Crystal; Symmetry; Functional; Result
In2GeTe; I-42d, #122; r2SCAN+rVV10; "density 5.54 g/cc; E_hull (compound itself excluded from the hull) 6 meV/atom; cohesive energy 3.18 eV per atom"
Sr3Co2O6; C2/m, #12; r2SCAN+U; density 5.29 g/cc